Simulation summary

VPt$_{2}$Ge (vanadium platinum germanide) (space group I4/mmm) by DFT (PBEsol) (remark: not the ground state) => net magnetic moment 1.20 μB per formula unit
TlGdP$_{2}$S$_{6}$ (space group P2$_{1}$) by r²SCAN+rVV10 => magnetic moment per formula unit 7.0 μB
BaPH (space group P2$_{1}$/m) by r²SCAN+rVV10 => magnetic moment per formula unit 0.00 μB
In$_{2}$SiF$_{6}$ (space group Fm-3m) by r²SCAN+rVV10 => total spin moment 0.00 μB per formula unit
Ti6MoIr (space group Pmmn) by r2SCAN meta-GGA => magnetic moment 0.00 μB per formula unit
AuCrTe2 (space group P-3m1) by DFT (PBE) (remark: another spin order may be lower) => net moment per formula unit 3.19 μB
YbBe2 (space group Fd-3m) by r2SCAN meta-GGA => magnetic moment 0.00 μB/formula unit
Na$_{3}$Dy$_{4}$BiCu$_{24}$O$_{32}$ (space group Im-3) by r²SCAN+U (remark: 4f moments left out; the magnetic order is undecided) => net magnetisation 0.65 μB per formula unit
CrSeTe (space group P3m1) by r²SCAN+rVV10 => net moment 2.46 μB/formula unit
T-phase bismuth ferrite by DFT (PBEsol) => magnetic moment 0.00 μB/formula unit
BaYb2CuO5 (space group Pnma) by revPBE => total spin moment 1.00 μB per formula unit
CoP$_{2}$O$_{7}$ (space group P2$_{1}$/c) by r²SCAN+U => total magnetic moment 1.0 μB per formula unit
Mg$_{31}$Zn$_{8}$RuO$_{40}$ (magnesium zinc ruthenium oxide) (space group P4/mmm) by r2SCAN meta-GGA => magnetic moment 0.00 μB/formula unit
LiFeO$_{2}$ (lithium iron(III) oxide) (space group R3m) by DFT (PBEsol) (remark: not the ground state) => net magnetic moment 4.64 μB/formula unit
Li5Cu6(P2O7)4 (space group P-1) by r²SCAN+U (remark: the magnetic order is undecided) => magnetic moment 5.00 μB per formula unit
Cu$_{2}$Ga$_{2}$Te$_{3}$S (space group C2) by r2SCAN meta-GGA => net magnetisation 0.00 μB per formula unit